{"compound": "Ta4CoAs", "space_group": "I422", "method": "r²SCAN+rVV10", "conventional cell volume (Z = 2) [Å³]": 190.0, "volume per atom [Å³]": 15.83}
{"compound": "copper monosulfide (CuS)", "space_group": "F-43m", "method": "r2SCAN", "conventional cell volume (Z = 4) [Å³]": 137.8}
{"compound": "carbon tetrafluoride (CF4)", "space_group": "C2/c", "method": "PET-MAD-S 1.6+D3(BJ) (machine-learned potential)", "conventional cell volume (20 atoms) [Å³]": 237.0}
{"compound": "2H-gold", "method": "SCAN", "conventional cell volume [Å³]": 34.26, "number of atoms in the cell": 2, "volume per atom [Å³]": 17.13}
{"compound": "Sc2InN3", "space_group": "P-3m1", "method": "mBEEF", "conventional cell volume [Å³]": 71.51, "number of atoms in the cell": 6}
{"compound": "Sr4MgZnAs4", "space_group": "Cm", "method": "MACE-MPA-0+D3(BJ) (machine-learned potential)", "conventional cell volume [Å³]": 538.2, "number of formula units Z": 2}
{"compound": "ZnCo(SeO3)2", "space_group": "C2", "method": "r2SCAN", "conventional cell volume (40 atoms) [Å³]": 652.0, "volume per atom [Å³]": 16.30}
{"compound": "InAlAsP", "space_group": "P-4m2", "method": "PBEsol", "conventional cell volume [Å³]": 192.2, "number of formula units Z": 2}
{"compound": "cubic Laves phase SmRh2", "method": "OFR2", "conventional cell volume [Å³]": 424.3, "number of atoms in the cell": 24, "volume per atom [Å³]": 17.68}
{"compound": "Li2Ni6Sn7", "space_group": "P3m1", "method": "r2SCAN", "conventional cell volume [Å³]": 252.4, "number of formula units Z": 1}
{"compound": "NaBaCeSbO6", "space_group": "F-43m", "method": "r²SCAN+rVV10", "conventional cell volume (40 atoms) [Å³]": 589.2, "volume per atom [Å³]": 14.73}
{"compound": "ZrMnPt2", "space_group": "I4/mmm", "method": "PBEsol", "conventional cell volume (Z = 2) [Å³]": 125.8}
{"compound": "CsFeF6", "space_group": "R-3m", "method": "TM", "conventional cell volume (hexagonal axes, 24 atoms) [Å³]": 390.2, "volume per atom [Å³]": 16.26}
{"compound": "Ca4PoTe3", "space_group": "Pm-3m", "method": "GAM", "conventional cell volume (8 atoms) [Å³]": 281.4, "volume per atom [Å³]": 35.17}
{"compound": "LaRe4Al8", "space_group": "I4/mmm", "method": "r2SCAN", "conventional cell volume (26 atoms) [Å³]": 430.8}
{"compound": "RbMgPO4·6H2O", "space_group": "Pmn21", "method": "r²SCAN+rVV10", "conventional cell volume (Z = 2) [Å³]": 462.0}
{"compound": "NbMnGa", "space_group": "P6_3/mmc", "method": "r2SCAN", "remark": "doubtful", "conventional cell volume (Z = 2) [Å³]": 92.51}
{"compound": "Hf2OF6", "space_group": "I4/mmm", "method": "PBE", "conventional cell volume [Å³]": 279.9, "number of formula units Z": 2}
{"compound": "HfNi4", "space_group": "I4/m", "method": "rev-vdW-DF2", "conventional cell volume [Å³]": 123.9, "number of atoms in the cell": 10}
{"compound": "ScTiInC", "space_group": "P-6m2", "method": "PBEsol", "conventional cell volume [Å³]": 128.7, "number of formula units Z": 2, "volume per atom [Å³]": 16.09}
{"compound": "Ti4MoN5", "space_group": "R-3m", "method": "PET-OMAD-S (machine-learned potential)", "conventional cell volume (hexagonal axes, Z = 3) [Å³]": 281.6, "volume per atom [Å³]": 9.387}
{"compound": "dicesium disulfide (Cs2S2)", "space_group": "Immm", "method": "r²SCAN+rVV10", "conventional cell volume [Å³]": 331.8, "number of formula units Z": 2}
{"compound": "ZnZrRh", "space_group": "P4/nmm", "method": "r2SCAN", "conventional cell volume (6 atoms) [Å³]": 98.31}
{"compound": "CsGaS2", "space_group": "C2", "method": "PBEsol", "conventional cell volume (16 atoms) [Å³]": 545.0}
{"compound": "CuAlN2", "space_group": "I-42d", "method": "r²SCAN+rVV10", "conventional cell volume (Z = 4) [Å³]": 169.9, "volume per atom [Å³]": 10.62}
{"compound": "GeSi4C4Sn", "space_group": "P3m1", "method": "PBEsol", "conventional cell volume [Å³]": 130.6, "number of formula units Z": 1}
{"compound": "Mg3Cd2ZnSe6", "space_group": "P3m1", "method": "PET-OMat-S+D3(BJ) (machine-learned potential)", "conventional cell volume (Z = 1) [Å³]": 315.3}
{"compound": "MgCd2Te3", "space_group": "P3m1", "method": "HSE06", "conventional cell volume [Å³]": 208.6, "number of atoms in the cell": 6}
{"compound": "Rh5Pt", "space_group": "P-62m", "method": "PBEsol", "conventional cell volume [Å³]": 82.87, "number of formula units Z": 1, "volume per atom [Å³]": 13.81}
{"compound": "LuAlCO", "space_group": "P3m1", "method": "r2SCAN", "conventional cell volume (4 atoms) [Å³]": 50.88}
{"compound": "Ba4CuAuAs2", "space_group": "P4/mmm", "method": "PET-OMat-S (machine-learned potential)", "conventional cell volume (Z = 1) [Å³]": 258.5}
{"compound": "Si2CSn", "space_group": "Fmm2", "method": "PET-MAD-S 1.6 (machine-learned potential)", "conventional cell volume [Å³]": 296.4, "number of formula units Z": 4}